First-principles data

Task: estimate the HSE06 + SOC result for positive charge carriers (holes) in orthorhombic Hg2ZnS3 [#36].
Answer: 600 K Seebeck coefficient when doped to 1e+18 carriers per cubic centimeter 636 μV/K, 600 K Seebeck coefficient when doped to 1e+19 carriers per cubic centimeter 439 μV/K, 600 K Seebeck coefficient when doped to 1e+20 carriers per cubic centimeter 249 μV/K and 600 K Seebeck coefficient when doped to 1e+21 carriers per cubic centimeter 102 μV/K

Task: estimate the HSE06 hybrid DFT result for triclinic CuRe2O8 [#2].
Answer: size of the largest magnetic moment inside any copper atomic sphere 0.79 μB